{"compound": "La3SiO2N3", "space_group": "Fmm2", "method": "G0W0 with the Wannier-Mott model (from r2SCAN)", "remark": "estimated for the indirect exciton, with the direct one at 2.81 eV, and with the binding by the Wannier-Mott model", "calculated G0W0+BSE optical gap [eV]": 2.64}
{"compound": "Zr5O6S4", "space_group": "I4/mmm", "method": "G0W0 with the Wannier-Mott model (from r2SCAN)", "remark": "with the binding by the Wannier-Mott model", "calculated G0W0+BSE optical gap [eV]": 2.14, "lowest G₀W₀-BSE excitation energy at Q = 0 [eV]": 2.14}
{"compound": "S6As4O6", "space_group": "R-3m", "method": "G0W0 with the Bethe-Salpeter equation (from r2SCAN)", "remark": "estimated for the indirect exciton, with the direct one at 3.01 eV", "calculated G0W0+BSE optical gap [eV]": 2.92}